With HSE06 + SOC, we obtain for the CdSe/Al$_{0.6875}$Ga$_{0.3125}$P$_{0.125}$Sb$_{0.875}$ interface on GaSb(110) a valence band offset of CdSe with respect to Al$_{0.6875}$Ga$_{0.3125}$P$_{0.125}$Sb$_{0.875}$ of -1.233 eV, a computed energy gap of CdSe of 1.389 eV and a computed energy gap of Al$_{0.6875}$Ga$_{0.3125}$P$_{0.125}$Sb$_{0.875}$ of 1.313 eV.